PrAuSn (P63mc); r²SCAN; average Pr Bader charge 1.56 e; average Au Bader charge -1.24 e; average Sn Bader charge -0.32 e
Ni₃Pd₄Cu (C2/m, #12); r²SCAN; average Ni Bader charge 0.30 e; average Pd Bader charge -0.28 e; average Cu Bader charge 0.23 e
Nb₅MnRu₆ (Immm, #71); r²SCAN; average Nb Bader charge 1.17 e; average Mn Bader charge 0.65 e; average Ru Bader charge -1.08 e
Ti₂PdC (Cmcm, #63); r²SCAN; average Ti Bader charge 1.56 e; average Pd Bader charge -1.08 e; average C Bader charge -2.03 e
Mg₃Pd₂Ga₇ (C2/c, #15); r²SCAN; average Mg Bader charge 1.57 e; average Pd Bader charge -1.47 e; average Ga Bader charge -0.25 e
WPdB (Cmcm, #63); r²SCAN; average W Bader charge 1.10 e; average Pd Bader charge -0.44 e; average B Bader charge -0.66 e
Ag₅S₂F₂ (C2/m, #12); r²SCAN; average Ag Bader charge 0.55 e; average S Bader charge -0.61 e; average F Bader charge -0.76 e
VWRu (P4/nmm, #129); r²SCAN; average V Bader charge 1.00 e; average W Bader charge -0.26 e; average Ru Bader charge -0.74 e
MgMnSe₂ (R3m, #160); r2SCAN+rVV10; average Mg Bader charge 1.65 e; average Mn Bader charge 1.13 e; average Se Bader charge -1.39 e
LaAg₂F₆ (C2/m, #12); r²SCAN; average Ag Bader charge 1.00 e; average La Bader charge 2.43 e; average F Bader charge -0.74 e
Ba₃Cd₂Sb₄ (C2/m, #12); r2SCAN+rVV10; average Ba Bader charge 1.30 e; average Cd Bader charge 0.18 e; average Sb Bader charge -1.07 e
Ca₂MgPoO₆ (P2₁/c, #14); r²SCAN; average Ca Bader charge 1.61 e; average Mg Bader charge 1.77 e; average Po Bader charge 2.99 e; average O Bader charge -1.33 e
V₄ZnGaC₂ (P-6m2, #187); r²SCAN; average V Bader charge 1.21 e; average Zn Bader charge -0.56 e; average Ga Bader charge -0.65 e; average C Bader charge -1.81 e
GeV₂I₆ (C2/m, #12); r2SCAN+U+rVV10; average Ge Bader charge 0.75 e; average V Bader charge 1.22 e; average I Bader charge -0.53 e
TiPdPtZn (I-4m2); r²SCAN; average Ti Bader charge 1.55 e; average Pd Bader charge -0.62 e; average Pt Bader charge -1.23 e; average Zn Bader charge 0.30 e
Cr2O2(PO4)(P2O7) (P21/c); r2SCAN+U; average Cr Bader charge 2.27 e; average P Bader charge 3.89 e; average O Bader charge -1.25 e